Calculations on CoMnSeO6 in C2/c with r2SCAN + SOC yield an anisotropy constant K of 0.95 MJ/m³, a magnetic anisotropy ΔE of 0.51 meV per magnetic atom, a magnetic anisotropy field H$_{K}$ of 4.4 T, a magnetic hardness parameter κ of 2.01, a theoretical maximum energy product of 59 kJ/m³ and a μ₀M_spin of 0.54 T.
With r2SCAN + SOC, we obtain for electron carriers in NaCl-type praseodymium nitride (remark: The undoped crystal's own electrons and holes change the coefficient by 10 μV/K or more up to 10¹⁹ per cm³ at 300 K, up to 10¹⁹ at 600 K and up to 10²⁰ at 900 K, and the second set's often at heavier doping and lower temperature too. Those values hang on the gap, and on giving electrons and holes the same relaxation time. r2SCAN usually makes a gap too narrow. In the DFT code and without spin-orbit coupling, HSE06 gives these bands a gap of 0.54 eV) a maximum PF/τ at 600 K with a Seebeck coefficient of at least 100 μV/K in magnitude of 18 ×10¹⁰ W/(m K² s) and a maximum PF/τ at 900 K with a Seebeck coefficient of at least 100 μV/K in magnitude of 33 ×10¹⁰ W/(m K² s).
Calculations on Sc4Co3 in R-3m with r²SCAN yield a stiffness matrix element C$_{11}$ of 140 GPa, a stiffness matrix element C$_{12}$ of 43.6 GPa, a stiffness matrix element C$_{13}$ of 54.9 GPa, a stiffness matrix element C$_{33}$ of 119 GPa, a stiffness matrix element C$_{44}$ of 64.5 GPa and a stiffness matrix element C$_{14}$ of 24.6 GPa.
With HSE, we obtain for orthorhombic cesium tetrabromoaluminate in Pnma an ion-clamped dielectric constant of 2.74, an index of refraction of 1.66, a birefringence magnitude of 0.006, a sub-bandgap reflectance of 0.061 and an electronic polarizability α$_{e}$ of 19.2 Å³ per formula unit.
Calculations on orthorhombic CoMnLa$_{2}$Si$_{6}$ in Amm2 ((001) biaxial strain, ε = -2.25%) with GGA-PBEsol yield a softest optical mode frequency at q = 0 (negative if unstable) of 113.4 cm^-1.
With r²SCAN, we obtain for tetragonal Ni$_{6}$PdCr in P4/mmm a magnetic moment per atom of 0.35 μB/atom.
Calculations on rhombohedral AgRuF$_{6}$ in R$\bar{3}$ ([0001] axis strained uniaxially by -2.4%) with PET-OMat-S (machine-learned potential) yield a V/N of 16.7 Å3/atom.
Calculations on Zn substituting for Fe in HfFeAl5 in P4/mmm (1 in 4) with rev-vdW-DF2 (remark: doubtful: it includes the strain energy of another functional's geometry) yield a substitution energy of 1.75 eV.
With r²SCAN, we obtain for Sc3PdGe3 in C2/m a formation energy per atom of -0.93 eV per atom.
With r²SCAN, we obtain for the (212) surface of TiZnGa2 in P4/mmm a vacuum work function of 4.27 eV.
With r2SCAN+U, we obtain for tetragonal TiMnSr$_{2}$O$_{6}$ in P4/mmm an avg. Bader vol. (Sr) of 15.0 Å³, an avg. Bader vol. (Mn) of 6.6 Å³, an avg. Bader vol. (Ti) of 6.5 Å³ and an avg. Bader vol. (O) of 11.9 Å³.
With r²SCAN, we obtain for rhombohedral Ba$_{7}$ZrB$_{6}$O$_{18}$ in R$\bar{3}$ (at T = 300 K) a κ$_{L}$ along a of 0.95 W m⁻¹ K⁻¹, a phonon thermal conductivity along b of 0.95 W m⁻¹ K⁻¹ and a lattice thermal conductivity along the c axis of 1.1 W m⁻¹ K⁻¹.
Calculations on tetragonal YTl$_{8}$KTe$_{6}$ in I4/m with r2SCAN+rVV10 yield a calculated density of 8.02 g/cm^3, an energy relative to competing phases of 1 meV/atom and a cohesive energy E$_{c}$ of 3.12 eV per atom.
With HSE06 + SOC, we obtain for p-type carriers in tetragonal AlInMgS$_{4}$ in I$\bar{4}$ a Seebeck coefficient at 900 K and a carrier concentration of 1e+18 cm⁻³ of 840 μV K⁻¹, a Seebeck coefficient at 900 K and a carrier concentration of 1e+19 cm⁻³ of 642 μV K⁻¹, a Seebeck coefficient at 900 K and a carrier concentration of 1e+20 cm⁻³ of 443 μV K⁻¹ and a Seebeck coefficient at 900 K and a carrier concentration of 1e+21 cm⁻³ of 245 μV K⁻¹.
Calculations on S substituting for F (3-fold site) in KCd2F5 in Immm (1 in 20) with r²SCAN yield a computed largest eigenvalue gap in the neighborhood of the Fermi level of 1.918 eV and a computed E$_{gap}$ (HOMO-LUMO) of 0.923 eV.
With r²SCAN, we obtain for CaGa4O7 in C2/c a bulk modulus B of 114 GPa.
Calculations on Au2SnBi in Pmmn with r2SCAN+rVV10 yield a bare conduction-electron plasma energy E$_{p}$ of 6.50 eV, a lowest bare plasma energy over all polarisations of 6.33 eV, a position of the lowest plasmon resonance of 11.40 eV, a Q$_{LSP}$ (−ε′/ε″) at 633 nm of 1.0, a percentage of solar radiation absorbed by an opaque slab of 24 % and a visible transmittance T$_{vis}$ at a film thickness of 10 nm of 23 %.
Calculations on La0.5Y0.5Al0.5In0.5O3/LaAl0.75Y0.25O3 on SrTiO3(001) with a dielectric-dependent hybrid + SOC yield a hole barrier from La$_{0.5}$Y$_{0.5}$Al$_{0.5}$In$_{0.5}$O$_{3}$ into LaAl$_{0.75}$Y$_{0.25}$O$_{3}$ of -0.162 eV, a computed band gap E$_{g}$ of La$_{0.5}$Y$_{0.5}$Al$_{0.5}$In$_{0.5}$O$_{3}$ of 6.322 eV and a computed band gap E$_{g}$ of LaAl$_{0.75}$Y$_{0.25}$O$_{3}$ of 6.404 eV.
Calculations on eringaite (calcium scandium silicate) with HSE yield an ion-clamped dielectric constant of 3.18, an index of refraction of 1.78, a birefringence magnitude of 0.000, a sub-bandgap reflectance of 0.079 and an electronic polarizability α$_{e}$ of 23.0 Å³ per formula unit.
Calculations on Sr2Ag(BO3)2 in C2/m with r²SCAN yield an average phonon frequency of 443 cm^-1, a Debye temperature Θ$_{D}$ based on the mean phonon frequency ⟨ω⟩ of 851 K, a largest gap in the phonon spectrum of 207 cm^-1, a zero-point energy (ZPE) of 82.5 meV/atom and a specific heat at constant volume at 298 K of 0.479 J/(g K).
Calculations on p-type carriers in orthorhombic NaKGeO$_{3}$ in Pna2$_{1}$ with r2SCAN + SOC (remark: The holes are so heavy that they may hop rather than move in bands, which the calculation assumes) yield a Seebeck coefficient at 300 K and a carrier concentration of 1e+18 cm⁻³ of 774 μV K⁻¹, a Seebeck coefficient at 300 K and a carrier concentration of 1e+19 cm⁻³ of 576 μV K⁻¹, a Seebeck coefficient at 300 K and a carrier concentration of 1e+20 cm⁻³ of 378 μV K⁻¹ and a Seebeck coefficient at 300 K and a carrier concentration of 1e+21 cm⁻³ of 179 μV K⁻¹.
Calculations on cubic ZnCuZrMg in F$\bar{4}$3m with r²SCAN yield a formation energy per atom of -0.22 eV per atom.
Calculations on electrons in Ba2PCl in R-3m with r2SCAN + SOC yield a Seebeck coefficient at 900 K and a carrier concentration of 1e+18 cm⁻³ of -651 μV K⁻¹, a Seebeck coefficient at 900 K and a carrier concentration of 1e+19 cm⁻³ of -456 μV K⁻¹, a Seebeck coefficient at 900 K and a carrier concentration of 1e+20 cm⁻³ of -263 μV K⁻¹ and a Seebeck coefficient at 900 K and a carrier concentration of 1e+21 cm⁻³ of -100 μV K⁻¹.
With r²SCAN, we obtain for hexagonal CsC$_{6}$ in P6$_{3}$/mmc an imaginary part of the interband dielectric function at 0.5 eV of 1.9, an imaginary part of the interband dielectric function at 0.75 eV of 1.6, an imaginary part of the interband dielectric function at 1 eV of 1.5, an imaginary part of the interband dielectric function at 1.25 eV of 1.1, an imaginary part of the interband dielectric function at 1.5 eV of 0.60 and an imaginary part of the interband dielectric function at 2 eV of 0.24.
Calculations on the rhombohedral SiB$_{4}$CP$_{4}$(10$\bar{1}$1) surface in R3m with r²SCAN (remark: may be polar) yield a surface energy σ of 2.30 J m⁻².
With r²SCAN, we obtain for rhombohedral molybdenum diboride an imaginary part of the interband dielectric function at 3 eV of 15 and an imaginary part of the interband dielectric function at 5 eV of 12.
Calculations on manganese metagermanate ilmenite with r2SCAN + SOC yield an anisotropy constant K of 0.083 MJ/m³ and a magnetic anisotropy ΔE of 0.027 meV per magnetic atom. Experimentally, MnGeO3 (orthopyroxene (enstatite type), Pbca) has a magnetic anisotropy constant of 0.0043 MJ/m³ (K1 within the (100) plane, antiferromagnetic state).
With r2SCAN+rVV10, we obtain for C11H13CuN5O4 in P-1 a N–H nearest-neighbor distance of 1.02 angstrom, a C–H nearest-neighbor distance of 1.08 angstrom, a C–O nearest-neighbor distance of 1.26 angstrom, a C–N nearest-neighbor distance of 1.32 angstrom and a Cu–O nearest-neighbor distance of 1.96 angstrom.
With r2SCAN+U, we obtain for Sr2NbVO6 in I4/m a ΔE$_{hull}$ of 0.0 meV/atom and a calculated density of 5.54 g/cm^3.
Calculations on tetragonal Al$_{2}$SiSe in I$\bar{4}$2d with r2SCANh yield a formation energy per atom of -0.39 eV per atom.
With r2SCAN + SOC, we obtain for SiO2 in C2/c a r²SCAN energy gap with spin-orbit interaction of 6.44 eV. Experimentally, SiO2 (α-quartz, P3121) has a band gap of 8.9 eV.
Calculations on triclinic C$_{6}$H$_{6}$N$_{2}$O$_{5}$ in P$\bar{1}$ with r2SCAN+rVV10 yield a N 2p electron count per atom (filled states) of 3.2 and a mean energy of the filled nitrogen 2p states measured from the valence band edge of -3.63 eV.